DFT (r2SCAN) predicts that tetragonal CoHfMnTi (P4mm) has a convex hull distance ΔE_hull of 61 meV atom⁻¹, an E_coh of 4.97 eV per atom, a N(EF) of 0.28 per eV per atom, a band value of the electronic specific heat coefficient of 2.68 mJ/(mol K²), a mass per unit volume of 9.86 g/cm^3 and a ΔEf with SOC of -0.230 eV per atom.